First-principles data

Rh$_{2}$Pt$_{3}$ (I4/mmm) by r2SCAN => energy of formation -0.03 eV/atom
CdZn6O7 (R3m) by PBEsol => energy of formation -1.38 eV/atom
Tl$_{2}$LiMnH$_{6}$ (P$\bar{3}$m1) by r2SCAN => energy of formation 0.05 eV/atom
ZnIn$_{2}$Se$_{3}$S (P1) by r²SCAN+rVV10 => energy of formation -0.75 eV/atom